Calculated properties

According to DFT-r2SCAN, cubic double perovskite Sr2AlSbO6 has an elastic constant (C11) of 302 GPa, an elastic constant (C12) of 115 GPa and an elastic constant (C44) of 138 GPa.
At the HSE06 + spin-orbit coupling level, p-type conduction in ZnGa3ON3 in P1, #1 shows a Seebeck coefficient at 300 K (doping 1e+18 per cm³) of 607 μV/K, a Seebeck coefficient at 300 K (doping 1e+19 per cm³) of 410 μV/K, a Seebeck coefficient at 300 K (doping 1e+20 per cm³) of 225 μV/K and a Seebeck coefficient at 300 K (doping 1e+21 per cm³) of 86 μV/K.
At the r2SCAN + spin-orbit coupling level, CaSn4Te5 in Immm, #71 shows a valence spin splitting of 0.00 meV, a valence spin splitting coefficient α of 0.00 eV Å, a conduction spin splitting of 0.00 meV and a conduction spin splitting coefficient α of 0.00 eV Å.
According to r2SCAN+U+rVV10, K6NiCl8 in Fm-3m, #225 has an electron density of states mass of 5.5 m_e, an effective density of conduction states at 300 K of 3.2e+20 per cm³, a distance to the next conduction band of its spin of 0.00 eV, a distance to the conduction bottom of the other spin of 1.23 eV, a hole mass of 19 m_e and a hole density of states mass of 11 m_e.
According to r2SCAN+U, Sr3FeGe2O9 in P-3m1, #164 has a plasma frequency of 1.50 eV, a rms Fermi velocity of 2.30 ×10⁵ m/s, a resistivity times mean free path of 58.5 ×10⁻¹⁶ Ω m², a lowest plasma frequency of 0.97 eV, a highest plasma frequency of 1.71 eV and a resistivity times mean free path along best axis of 48.0 ×10⁻¹⁶ Ω m².
At the DFT-r2SCAN level, NbBeSi in Immm, #71 shows a density of 5.56 g/cm³, a cohesive energy of 5.34 eV/atom and a states at Fermi level of 0.34 per eV per atom.
According to HSE12s, TiTe3 in P4/mmm has a largest spin moment on one atom of 1.652 μB.
According to DFT-r2SCAN, Ba2Zn3Al in Fmmm has a plasma frequency of 3.45 eV, a rms Fermi velocity of 4.16 ×10⁵ m/s, a resistivity times mean free path of 20.9 ×10⁻¹⁶ Ω m², a lowest plasma frequency of 2.41 eV, a highest plasma frequency of 3.97 eV and a resistivity times mean free path along best axis of 16.9 ×10⁻¹⁶ Ω m².
According to DFT-r2SCAN, a Ti_Hf-Si_Hf pair in baddeleyite-type HfO2 (remark: some electrons of Si_Hf–Ti_Hf(-3) may be the host's own; Si_Hf–Ti_Hf(-4) may not be converged) has a transition level above valence band (-3/-4) of 4.83 eV.
According to r2SCAN+rVV10, K2ZrI6 in R-3, #148 has an energy of formation of -1.4 eV per atom.
At the r2SCAN+rVV10 level, SiSe in Cmc21 shows a hole mass (along c) of 0.54 m_e, a hole mass (along b) of 0.99 m_e and a hole mass (along a) of 3.8 m_e.
According to DFT (LDA), a (11-20)-oriented surface of ordered In0.2Ga0.2Al0.6P in R3m, #160 (7.8 Å slab) has a surface electron affinity of 4.2 eV.
According to DFT-r2SCAN, CsNO3 in Pmmn, #59 has a shear modulus of 9.9 GPa, a Young's modulus of 25.5 GPa, a Poisson ratio of 0.29, a density of 3.69 g/cm³, a hydrostatic bulk modulus of 19.1 GPa and a universal anisotropy index of 1.1. Experiment gives CsNO3 (P31) a density of 3685 kg/m³ (298 K) and a bulk modulus of 19.2 GPa.
At the DFT-r2SCAN level, NiCu3 in P6_3/mmc, #194 shows a field gradient Vzz (Ni) of 0.61 ×10²¹ V/m², a field gradient's asymmetry (Ni) of 0.00, a quadrupole coupling size (Ni) of 2.40 MHz, a highest NQR line (Ni) of 1.20 MHz, a field gradient Vzz (Cu) of -0.65 ×10²¹ V/m² and a field gradient's asymmetry (Cu) of 0.77.
At the DFT-r2SCAN level, MnNiRh2 in P4/mmm, #123 shows a states at the Fermi level per eV per atom of its element (Mn 3d) of 0.38, a states at the Fermi level per eV per atom of its element (Ni 3d) of 0.91 and a states at the Fermi level per eV per atom of its element (Rh 4d) of 0.97.
According to DFT-r2SCAN, Y4ON3 in Pm-3m has a root-mean-square Fermi velocity of 8.35 10⁵ m/s, a plasma frequency along a of 4.43 eV, a plasma frequency along b of 4.43 eV and a plasma frequency along c of 4.43 eV.
According to DFT-r2SCAN, La2Cu4AgGa3 in P-4m2, #115 has a mean Bader basin volume (La) of 22.2 Å³, a mean Bader basin volume (Cu) of 16.6 Å³, a mean Bader basin volume (Ag) of 20.2 Å³ and a mean Bader basin volume (Ga) of 18.5 Å³.
According to optB88-vdW, Nb4AgPd in Cmmm, #65 has a theoretical band gap of 0.0 eV.
At the r2SCAN+U level, MgFeCr4O8 in F-43m, #216 shows a largest longitudinal piezoelectric strain coefficient of 1.1 pC/N, a largest longitudinal piezoelectric stress coefficient of 0.20 C/m², a largest transverse coefficient e31,f of a clamped film of 0.29 C/m², a hydrostatic piezoelectric coefficient of 0.1 pC/N and a largest piezoelectric shear coefficient of 3.0 pC/N.
According to r2SCAN+rVV10 shifted to the HSE06 gap, SrIn2P2 in R-3m has a refractive index at long wavelengths of 3.16, an electronic permittivity of 9.97, a refractive index at 589 nm of 3.69, a birefringence at long wavelengths of 0.181, a birefringence at 589 nm of 0.166 and an onset of direct absorption at 1 per μm of 1.22 eV.
According to DFT-r2SCAN, ScSi4B18C in C2/m, #12 (calculated at 600 K) has a cubic forces at classical thermal displacements percent of harmonic of 18, a four phonon percent of heat carrying phonons scattering of 10 and a tunnelling percent of conductivity of 14.
According to DFT-r2SCAN, CaAl2P2 in P63/mmc (at 300 K) has a lattice thermal conductivity (a) of 18 W/(m K), a lattice thermal conductivity (b) of 18 W/(m K) and a lattice thermal conductivity (c) of 12 W/(m K).
At the DFT-r2SCAN level, HfCuGaGe in P4/nmm, #129 shows an energy of formation of -0.4 eV per atom.
According to r2SCAN+U+rVV10, Tl2MnBr3Cl in Immm has a nearest neighbours (Mn–Cl) of 2.47 Å, a nearest neighbours (Mn–Br) of 2.62 Å and a nearest neighbours (Tl–Br) of 3.22 Å.